Simulation summary

Crystal  Symmetry  Method  Result
Sr5Ca  Amm2  r2SCAN meta-GGA  magnetisation 0.001 T
Ba6GaSb2  P-62m  r2SCAN+rVV10  magnetisation 0.026 T; spin polarisation at Fermi level 80 %
Ni6PtGa  P-6m2  r2SCAN meta-GGA  magnetisation 0.47 T; spin polarisation at Fermi level -64 %
LiCuCo3O8  C2/m  r2SCAN+U  magnetisation 0.088 T; spin polarisation at Fermi level -100 %
MnSb3(PO4)6  P1  r2SCAN+U  magnetisation 0.11 T
Mn3W(PO4)6  R3  r2SCAN+U  magnetisation 0.084 T
BaBePuN3  P21/m  r2SCAN meta-GGA  magnetisation 0.38 T; spin polarisation at Fermi level 100 %
LiBa3TcO6  C2/c  r2SCAN meta-GGA  magnetisation 0.14 T
Na4Pa3NpN8  R-3m  r2SCAN meta-GGA  magnetisation 0.095 T
Sr6Bi2AsSe  P2_1/c  r2SCAN+rVV10  magnetisation 0.030 T; spin polarisation at Fermi level 91 %
Pd2RhO4  C2/m  r2SCAN meta-GGA  magnetisation 0.15 T; spin polarisation at Fermi level -40 %
MnSn5Br12  C2/m  r2SCAN+U+rVV10  magnetisation 0.099 T
Li4TcH6  C2/c  r2SCAN meta-GGA  magnetisation 0.12 T
Cs3Mn3V4O16  P-1  r2SCAN+U  magnetisation 0.32 T
FeNi3Rh2  C2/m  r2SCAN meta-GGA  magnetisation 1.12 T; spin polarisation at Fermi level -53 %
antiperovskite Co3PdN  -  r2SCAN meta-GGA  magnetisation 1.21 T; spin polarisation at Fermi level -82 %
Hf4Co2IrCu  R-3m  r2SCAN meta-GGA  magnetisation 0.18 T; spin polarisation at Fermi level 67 %
Na4Np3VS8  R-3m  r2SCAN meta-GGA  magnetisation 0.26 T; spin polarisation at Fermi level 99 %
MoNi2Rh6  C2/m  r2SCAN meta-GGA  magnetisation 0.14 T; spin polarisation at Fermi level -3 %
KTl2MnBr6  P-1  r2SCAN+U+rVV10  magnetisation 0.14 T
Li5PuO6  C2/m  r2SCAN meta-GGA  magnetisation 0.10 T
Zr5V5Si6  Amm2  r2SCAN meta-GGA  magnetisation 0.058 T; spin polarisation at Fermi level 8 %
FeNiPd  I4mm  r2SCAN meta-GGA  magnetisation 1.27 T; spin polarisation at Fermi level -57 %
Hf2WB6  P6/mmm  r2SCAN meta-GGA  magnetisation 0.065 T; spin polarisation at Fermi level -6 %